Computed values

Calculations on In2ZnY3 [No. 164] with r2SCAN yield a compression modulus of 64 GPa.
With r2SCAN, we obtain for Fe2CoB [Pnma] a compression modulus of 207 GPa.
Calculations on Bi2Lu3SbO6 [No. 12] with PBEsol yield a compression modulus of 120 GPa.
With r²SCAN+rVV10, we obtain for Au2HgSiTe4 [No. 81] a compression modulus of 29 GPa.